Simulation summary

When Cu2MgSnSSe3 (Cm) is calculated with DFT-PBEsol, the volume of the conventional unit cell is 363.3 Å³ and the number of formula units Z is 2.
When InSc3SeTe5 (R3m) is calculated with r2SCAN+D3(BJ), the volume of the conventional unit cell (hexagonal axes, 30 atoms) is 878.3 Å³ and the volume per atom is 29.28 Å³.